First-principles data

We ran r2SCAN with HSE06 band edges on Y vacancy in RbYO2 (R-3m) (in the growth that favours it most) and found that its midgap formation energy is 1.61 eV.
When TiV3Fe4 (P4/mmm) is calculated with r2SCAN, the titanium 3d density of states at the Fermi energy per eV per titanium atom is 0.50, the vanadium 3d density of states at the Fermi energy per eV per vanadium atom is 0.76 and the iron 3d density of states at the Fermi energy per eV per iron atom is 0.59.
We ran derived from G0W0 from HSE06 on PtSi3P2 (P1) and found that its G0W0 correction to the HSE06 band gap is 0.17 eV.
We ran PBEsol on KAu (Cmcm) and found that its ΔHf is -0.17 eV atom⁻¹.
When LiCe2AgO2Te2 (P-4m2) is calculated with r2SCAN, the magnetic moment on the cerium atom is 0.94 Bohr magnetons.
When InB3O6 (Pca21) is calculated with HSE06, the calculated Eg^dir is 4.27 eV and the calculated band gap including spin-orbit coupling is 3.93 eV.
When ordered ZnTe0.5S0.5 (Pna21) is calculated with r2SCANh (remark: without LO-TO splitting), the highest-frequency Γ mode without LO–TO splitting is 308 1/cm.
We ran r2SCAN+SOC on ordered Mg0.25Cd0.75Se (Pmm2) and found that its volume per atom is 28.2 Å³ per atom.
When Sr4As2O (I4/mmm) is calculated with r2SCAN with spin–orbit coupling, the thermopower S (undoped, T = 900 K) is -472 uV/K.
We ran r2SCAN+U on Li8CoO6 (P63cm) and found that its average phonon frequency of the Li atoms is 438 1/cm, its average phonon frequency of the Co atoms is 301 1/cm and its average phonon frequency of the O atoms is 402 1/cm.
We ran a photodiode's simulation (drift-diffusion, with HSE06's gap and carriers and r2SCAN+rVV10's spectrum) on RbCeCuSe3 (Cmcm) (remark: for evenly absorbed light, since the calculation absorbs none) and found that its photodiode f_3dB is 0.04 GHz and its saturation photocurrent density is 6.9 A/cm².
We ran r2SCAN on HfGa2Al (P4/mmm) and found that its Fermi-level density of states g(EF) in the presence of SOC is 0.38 per eV per atom.